Computed values

r2SCAN predicts that the Ti-Pd-Al compound Ti₃Pd₄Al₂ (space group C2/m) has a maximum integrated spin magnetization within an atomic sphere of 0.68 μB.
r²SCAN with HSE06 band edges predicts that C on N's site in Mg3N2 (space group Ia-3) (site 8a at 0 0 0, in the growth that favours it most) has a formation energy ΔEf with the Fermi level at the center of the bandgap of 1.88 eV.
HSE06+BSE gives Ruddlesden-Popper Ba2ZrO4 (space group I4/mmm) (+2.25% shear strain between [110] and [001]) a refractive index at 589 nm including excitonic effects of 2.168.
r2SCAN gives Li₂CaNb₂O₇ (lithium calcium niobium oxide) (space group Imm2) a formation energy per atom of -2.9 eV/atom.
r²SCAN+U predicts that BaTi₂Nb₂O₆ (barium titanium niobium oxide) (space group P4/mmm) has a Vzz(Ba) of -2.02 ×10²¹ V/m², a ηQ(Ba) of 0.00, a magnitude of the Ba quadrupole coupling constant of 11.5 MHz, a highest zero-field quadrupole resonance frequency of the Ba nuclei of 5.77 MHz, a Vzz(Ti) of -4.89 ×10²¹ V/m² and a ηQ(Ti) of 0.00.
r2SCAN predicts that the Sc-Ag-Al compound Sc₅AgAl₄ (space group P4/mmm) has a width of the photon-energy range with hyperbolic dispersion of 0.00 eV and a mean imaginary part of the interband dielectric function from 800 to 2500 nm of 29.
HSE06 predicts that a (011̄2)-oriented surface of Ba₃(BO₃)₂ (space group R3̄c) (terminated by O over Ba, from the bulk band edges) has a VBM depth below vacuum of 5.6 eV.
r²SCAN+rVV10 gives CsMn2TlSb2 (space group P4mm) a maximum on-site magnetic moment of 4.13 μB, a saturation magnetization of 0.00 T and an energy advantage of parallel spin alignment over the best alternative arrangement of -245 meV per magnetic atom.
r²SCAN+D3(BJ)-ATM gives Sr₂N₂Cl (space group C2/c) a DOS near EF (about ±0.4 eV) of 0.380 states/eV per atom.
r2SCAN gives a (100)-oriented surface of Cu-Al compound CuAl (space group C2/m) (terminated by Cu over Al) a perpendicular relaxation of the outermost copper atoms away from the slab's central plane of -0.03 Å.
AM05 gives CsRb₂K₂LiBi₂ (space group R3̄m) (remark: doubtful: it includes the strain energy of another functional's geometry) an alloy formation enthalpy from the R3̄m parent compounds Rb₃K₂LiBi₂ and Cs₃K₂LiBi₂ of -2.577 meV/atom.
r²SCAN+rVV10 gives a LiCoO₂(101̄4)/cubic ZnS(110) stack an interface separation energy of 0.57 J/m2, a shortest interfacial contact distance of 2.01 Å and an interface dipole potential step ΔV of -0.60 eV.